First-principles data

According to DFT-r2SCAN, MnCoPt intermetallic (P-3m1, #164) has a conventional cell volume (Z = 2) of 83.46 Å³ and a volume per atom of 13.91 Å³.

At the DFT-r2SCAN level, the lithium tin telluride LiSnTe2 (C2/c, #15) shows a conventional cell volume of 894.4 Å³ and a number of formula units Z of 8.

According to PBE+U, the cesium lithium manganese oxide CsLiMnO3 (Cmcm, #63) has a conventional cell volume (Z = 4) of 402.0 Å³.

At the DFT-r2SCAN level, Mn3Co2 (R-3m) shows a conventional cell volume (hexagonal axes, 15 atoms) of 184.9 Å³.

According to r²SCAN+U, Cs3NiO2(O2)2 (C2/m, #12) has a conventional cell volume (Z = 4) of 994.0 Å³.

According to PW91, Cu (Fm-3m) has a conventional cell volume (4 atoms) of 47.32 Å³.

At the PET-OMat-S (machine-learned potential) level, the nickel zirconium fluoride NiZrF6 (Fm-3m, #225) shows a conventional cell volume of 527.3 Å³ and a number of formula units Z of 4.

According to DFT-PBEsol, CoPt5 intermetallic (Cmmm, #65) has a conventional cell volume of 172.9 Å³ and a number of formula units Z of 2.

According to DFT-r2SCAN, hexagonal MgB2 has a conventional cell volume of 28.56 Å³, a number of atoms in the cell of 3 and a volume per atom of 9.522 Å³.

At the DFT-HSE06 level, the lutetium scandium oxide Lu7Sc5O18 (P2_1/c, #14) shows a conventional cell volume of 729.0 Å³, a number of atoms in the cell of 60 and a volume per atom of 12.15 Å³.

According to DFT-r2SCAN, the vanadium tungsten ruthenium carbide VWRuC (P-6m2, #187) has a conventional cell volume of 96.78 Å³ and a number of formula units Z of 2.

According to r²SCAN+rVV10, the thallium silver iodide TlAgI2 (I4/mcm, #140) has a conventional cell volume (Z = 4) of 526.7 Å³.

According to DFT-HSE06, RhNiZn2 intermetallic (I4/mmm, #139) has a conventional cell volume (8 atoms) of 101.3 Å³.

At the DFT-PBE level, the titanium cobalt arsenide TiCo2As12 (C2/c, #15) shows a conventional cell volume of 1110 Å³ and a number of formula units Z of 4.

At the DFT-r2SCAN level, SrPtGeSi (Cmcm, #63) shows a conventional cell volume of 331.5 Å³ and a number of atoms in the cell of 16.

According to PET-OMAD-S (machine-learned potential), Zr4CN (I-4m2, #119) has a conventional cell volume of 198.5 Å³ and a number of atoms in the cell of 12.

According to r²SCAN+rVV10, Ir3BSb (I4/mmm, #139) has a conventional cell volume of 301.2 Å³ and a number of formula units Z of 4.

At the MACE-MPA-0 (machine-learned potential) level, HfTa2Ru3 intermetallic (P4/mmm, #123) shows a conventional cell volume of 97.84 Å³ and a number of formula units Z of 1.

At the DFT-r2SCAN level, In5BN6 (P31m, #157) shows a conventional cell volume of 161.4 Å³ and a number of formula units Z of 1.

At the DFT-r2SCAN level, cubic Rb2S shows a conventional cell volume of 469.9 Å³, a number of atoms in the cell of 12 and a volume per atom of 39.16 Å³.

According to PET-MAD-S 1.6+D3(BJ) (machine-learned potential), CsCN (Pmmn) has a conventional cell volume of 182.0 Å³ and a number of atoms in the cell of 6.

According to DFT-PBE, the tantalum silicide TaSi (Cmmm, #65) has a conventional cell volume of 63.32 Å³, a number of formula units Z of 2 and a volume per atom of 15.83 Å³.

According to DFT-PBEsol, the cadmium mercury sulfide CdHgS2 (P3m1, #156) has a conventional cell volume of 100.8 Å³ and a number of formula units Z of 1.

At the PET-OMat-S (machine-learned potential) level, the titanium molybdenum nitride Ti5MoN6 (C2/m, #12) shows a conventional cell volume (Z = 2) of 232.7 Å³ and a volume per atom of 9.694 Å³.

According to HISS, Ti3Te2Se (R32, #155) has a conventional cell volume (hexagonal axes, 18 atoms) of 345.2 Å³ and a volume per atom of 19.18 Å³.

According to PET-MAD-S 1.6+D3(BJ) (machine-learned potential), LuAgNF (R3m, #160) has a conventional cell volume (hexagonal axes) of 174.5 Å³ and a number of atoms in the cell of 12.

According to DFT-PBEsol, Sc2Co3Al intermetallic (P6_3/mmc, #194) has a conventional cell volume (Z = 2) of 163.9 Å³ and a volume per atom of 13.66 Å³.

According to DFT-PBEsol, the lead zinc selenide PbZnSe2 (P4/mmm, #123) has a conventional cell volume (Z = 1) of 94.83 Å³.

At the DFT-r2SCAN level, the tungsten ruthenium gallium boride W2Ru5GaB2 (P4/mbm, #127) shows a conventional cell volume (20 atoms) of 247.6 Å³.

At the DFT-PBEsol level, Sc4CSeS2 (Fmmm, #69) shows a conventional cell volume of 533.3 Å³, a number of formula units Z of 4 and a volume per atom of 16.67 Å³.

At the DFT-r2SCAN level, Ba2SrCu6Ga3 intermetallic (C2/m, #12) shows a conventional cell volume of 525.7 Å³ and a number of formula units Z of 2.

At the TM level, the scandium tin nitride ScSnN2 (P4/mmm, #123) shows a conventional cell volume of 50.45 Å³, a number of atoms in the cell of 4 and a volume per atom of 12.61 Å³.